First-principles data

manganese nickel phosphide MnNi₅P [P4/mmm, tetragonal] | r2SCAN | calculated band gap 0.00 eV
yttrium tungsten oxide Y₆WO₁₂ [R3̄, rhombohedral] | GW (G0W0 from HSE06) | calculated band gap 5.26 eV
InGaSTe [Pm], -1% biaxial strain in the (001) plane | LDA | calculated band gap 0.62 eV
intermetallic Rh₂CuAl [P4/mmm, tetragonal] | HISS | calculated band gap 0.00 eV
intermetallic Ir₂PdIn₂Ga [I4mm, tetragonal] | HSE06 | calculated band gap 0.00 eV
PbZrO3 [P21/m] | B1WC | calculated band gap 3.88 eV
cobalt chromium telluride CoCr₃Te₈ [C2/m, monoclinic] | HSE06 | calculated band gap 0.00 eV
Cu₂CaSnSSe₃ [Cm, monoclinic] | HSE06 | calculated band gap 1.60 eV
gallium arsenate [Cmmm, orthorhombic] | TASK | calculated band gap 2.42 eV
calcium ferrite-type CaAl₂O₄ [Pnma, orthorhombic] | HSE06 | calculated band gap 6.76 eV
ordered Ga₀.₅Al₀.₅As [P3̄m1, trigonal], (112̄0) face, 11.2 Å slab | r2SCAN+rVV10+SOC | calculated band gap 0.00 eV
intermetallic Sr₂Ir₃ZnSn₄ [P4̄m2, tetragonal] | r2SCAN | calculated band gap 0.00 eV